First-principles data

According to DFT-PBEsol, orthorhombic Al2Ga2P3Sb (No. 38) has a theoretical smallest valence-to-conduction band gap at the same k-point of 0.164 eV.